Calculated properties

When Rb3Mg2USe6 in C2/m, no. 12 is calculated with r²SCAN+rVV10, the band center ε_4p − E_VBM of occupied Se states is -1.45 eV.

When Rb2GeP2 in Ibam, no. 72 is calculated with r²SCAN+rVV10, the band center ε_3p − E_VBM of occupied P states is -1.93 eV.

When BaCu2HfSe4 in I222, no. 23 is calculated with r²SCAN+rVV10, the band center ε_4p − E_VBM of occupied Se states is -3.17 eV.

We ran r²SCAN+rVV10 on AcIBr2 in Cmcm, no. 63 and found that its band center ε_4p − E_VBM of occupied Br states is -2.27 eV.